According to PBEsol, YTi3 [P63/mmc] has a unit cell volume (Z = 2) of 159.4 Å³. According to PET-OMat-S+D3(BJ) (machine-learned potential), Sr3GeO [Pnma] has a unit cell volume of 509.4 Å³, a number of atoms in the cell of 20 and a volume per atom of 25.47 Å³. At the r2SCAN+SOC level, tetragonal Hf2TiC3 [I4/mmm, #139] shows a unit cell volume (12 atoms) of 141.1 Å³ and a volume per atom of 11.76 Å³. According to PET-OMAD-S (machine-learned potential), fcc lead has a unit cell volume of 120.2 Å³ and a number of atoms in the cell of 4. According to r2SCAN, rhombohedral MgHfGe3O9 [R-3, #148] has a unit cell volume (hexagonal axes) of 1697 Å³ and a number of atoms in the cell of 168. According to PBEsol+D3(BJ), ZnCN2 [R-3m] has a unit cell volume (hexagonal axes) of 123.7 Å³ and a number of atoms in the cell of 12. According to PET-MAD-S 1.6 (machine-learned potential), Cr2MoO9 [Cmmm] has a unit cell volume (Z = 2) of 320.5 Å³. According to r2SCAN+D3(BJ), monoclinic Bi3SbSe2Te4 [Pm, #6] has a unit cell volume (10 atoms) of 324.9 Å³. At the PBEsol+D3(BJ)+U level, CuAgCdSnS4 [I-4] shows a unit cell volume of 343.4 Å³, a number of formula units Z of 2 and a volume per atom of 21.46 Å³. According to PBEsol, tetragonal Li2HI [P4/mmm, #123] has a unit cell volume of 79.97 Å³ and a number of atoms in the cell of 4. At the HSE06 level, rhombohedral Fr3Cu3Sb2 [R-3m, #166] shows a unit cell volume (hexagonal axes) of 900.1 Å³ and a number of atoms in the cell of 24. At the SevenNet-0 (machine-learned potential) level, Heusler Ni2MnSb shows a unit cell volume of 221.2 Å³, a number of atoms in the cell of 16 and a volume per atom of 13.83 Å³.